## RbAlF4 (Pmmn)
r2SCAN results
electric field gradient V_zz at Al: -2.77 ×10²¹ V/m²
EFG asymmetry parameter η at the Al site: 0.02
absolute value of the nuclear quadrupole coupling constant of aluminum: 9.82 MHz
maximum aluminum nuclear quadrupole resonance (NQR) frequency: 2.95 MHz

## Fe3SnGe (R-3m, #166)
r2SCAN results
lightness (L*): 80
redness (a*): -3
yellowness (b*): 7
C* value in CIELAB color space: 8